First-principles data

compound & space group & functional & result \\
\hline
PdTaNbS6 & Cm, #8 & r2SCAN+D3(BJ) & conventional cell volume (18 atoms) 347.0 Å³ \\
Zr2Se3I & P21/m, #11 & r2SCAN+rVV10 & unit cell volume 330.0 Å³; number of atoms in the cell 12; volume per atom 27.50 Å³ \\
Mn7Ga2O6 & C2/m, #12 & r2SCAN meta-GGA & volume of the conventional unit cell 367.7 Å³; number of formula units Z 2 \\
Ra2V3O9 & Cc, #9 & r2SCAN+U & unit cell volume (56 atoms) 842.8 Å³ \\
PaHICl & R3m, #160 & r2SCAN+rVV10 & volume of the unit cell (hexagonal axes) 288.4 Å³; number of atoms in the cell 12 \\
Ba2Si & Pnma, #62 & r2SCAN+D3(BJ) & unit cell volume (12 atoms) 453.0 Å³ \\
Ni(UO2)2(AsO4)2·12H2O & P-1, #2 & r2SCAN+U+rVV10 & unit cell volume (Z = 1) 538.0 Å³ \\
Ge3As4 & P-43m & rev-vdW-DF2 & volume of the unit cell 168.4 Å³; number of formula units Z 1 \\
Sc2TaFe & Imm2, #44 & HSE06 hybrid DFT & cell volume V (8 atoms) 144.8 Å³ \\
Rh2CoAl & P3m1, #156 & r2SCAN meta-GGA & cell volume V 52.10 Å³; number of atoms in the cell 4 \\
Ni2P & Fm-3m, #225 & r2SCAN meta-GGA & volume of the conventional unit cell (Z = 4) 140.8 Å³ \\
body-centered cubic Nb & - & MS1 & volume of the conventional unit cell (2 atoms) 35.65 Å³; volume per atom 17.83 Å³ \\
Ag3BiSe4 & I-42m, #121 & r2SCAN+D3(BJ) & cell volume (16 atoms) 445.4 Å³ \\
Eu3SbO7 & Cmcm, #63 & r2SCAN meta-GGA & unit-cell volume (44 atoms) 610.3 Å³; volume per atom 13.87 Å³ \\
PbSi2Ge3 & P3m1, #156 & LAK & unit cell volume (12 atoms) 308.0 Å³ \\
D03 TaW3 & - & r2SCAN meta-GGA & unit cell volume 261.0 Å³; number of formula units Z 4; volume per atom 16.31 Å³ \\
Ni2Si5P7 & Imm2 & r2SCAN meta-GGA & conventional cell volume (28 atoms) 485.0 Å³ \\
InGaTe5 & I-4 & GGA-PBEsol & unit-cell volume (Z = 2) 443.5 Å³ \\
Ca2Fe3CoSi2P2 & C2, #5 & r2SCAN meta-GGA & conventional cell volume (Z = 2) 289.5 Å³; volume per atom 14.47 Å³ \\
SrPtZnAl2 & I4mm, #107 & SevenNet-l3i5 (machine-learned potential) & cell volume V (10 atoms) 209.2 Å³ \\
KAuO2 & Pmmm, #47 & r2SCAN+rVV10 & conventional cell volume 61.52 Å³; number of formula units Z 1 \\
Mn2FeTaO6 & R3, #146 & r2SCAN+U & volume of the conventional unit cell (hexagonal axes) 334.8 Å³; number of formula units Z 3 \\
Sr2RhZn & P21/m & GGA-PBEsol & unit cell volume (Z = 2) 217.2 Å³; volume per atom 27.15 Å³ \\
Rb3AsSe4 & I-43m, #217 & vdW-DF2 & conventional cell volume (16 atoms) 600.3 Å³ \\